Computed values

ZnNi2F6 (P42/mnm, #136) by r2SCAN+U -> electron mass (in the ab plane) 0.54 m_e, electron mass (along c) 0.52 m_e
Cu4ZrSe4 (I-42m, #121) by DFT-r2SCAN -> electron mass (in the ab plane) 0.36 m_e, electron mass (along c) 6.2 m_e
SrWON2 (Pca21, #29) by DFT-r2SCAN -> electron mass (along a) 0.38 m_e, electron mass (along b) 1.1 m_e, electron mass (along c) 7.3 m_e
Cs2AgNp3S8 (P1, #1) by r2SCAN+rVV10 -> electron mass (at 13° from [110]) 2.0 m_e, electron mass (at 18° from b) 6.5 m_e